DFT results

1. Na2CdSnS4 [I-42m, tetragonal]: r2SCAN+rVV10 volume of the conventional unit cell 350.9 Å³, number of atoms in the cell 16
2. Ba2HgIn2O6 [R-3m]: PBEsol volume of the conventional unit cell (hexagonal axes) 625.3 Å³, number of formula units Z 3, volume per atom 18.95 Å³
3. YScInN3 [P3m1, trigonal]: PBE volume of the conventional unit cell 78.55 Å³, number of formula units Z 1
4. Ta6Zr6PdPt3 [R3]: PBEsol volume of the conventional unit cell (hexagonal axes) 871.0 Å³, number of atoms in the cell 48, volume per atom 18.15 Å³
5. ScGa4N5 [R3m, rhombohedral]: r2SCAN volume of the conventional unit cell (hexagonal axes) 339.0 Å³, number of atoms in the cell 30
6. BaMn(CO3)F2 [P63/m, hexagonal]: r2SCAN+rVV10 volume of the conventional unit cell (16 atoms) 201.3 Å³
7. CaTiH5 [Imma, orthorhombic]: HSE06 volume of the conventional unit cell (28 atoms) 321.6 Å³, volume per atom 11.49 Å³
8. ilmenite cadmium metastannate [R-3, rhombohedral]: PBEsol volume of the conventional unit cell (hexagonal axes, 30 atoms) 387.7 Å³
9. V2CP2 [C2/m]: vdW-DF-cx volume of the conventional unit cell (Z = 2) 115.3 Å³, volume per atom 11.53 Å³
10. Ti4Co7Ge3Si3 [R3m, rhombohedral]: PBEsol volume of the conventional unit cell (hexagonal axes, 51 atoms) 629.0 Å³
11. RbAg3Se2 [P-3m1, trigonal]: r2SCAN volume of the conventional unit cell 188.3 Å³, number of formula units Z 1
12. B1 magnesium monosulfide: PET-OMAD-S (machine-learned potential) volume of the conventional unit cell (Z = 4) 138.8 Å³